Compound, Symmetry, Functional, E_f [eV atom⁻¹]
Re2MoB, Cmcm, r²SCAN, -0.28
Tl8Na, P6/mmm, r²SCAN, -0.02
Na2H(BH4), Pc, r²SCAN, -0.33
ZnHgSeTe, R3m, PET-OMAD-S (machine-learned potential), -0.29
ZrLi3P2, P-3m1, GGA-PBEsol, -0.89
C15 V2Ta, -, r²SCAN, -0.12
NaMoO3(OH)·H2O, P21, r2SCAN+rVV10, -1.65
Sr3Fe2TeO9, P-3c1, HSE, -2.18
Al6PAs5, Pm, PET-OMat-S (machine-learned potential), -0.50
MnGeF6, R-3, GGA-PBEsol, -2.40
SnCd3Li2Sb4, P4/mmm, r²SCAN, -0.03
YPtGe, Pnma, r²SCAN, -1.23
Fe5Tl3O9, P-1, r²SCAN, -1.39
NbMo2CN2, P3m1, PET-OMat-S (machine-learned potential), -0.53
Rb2Zn2W3O12, R3, r²SCAN, -2.18
Al3Co20B6, Fm-3m, r²SCAN, -0.20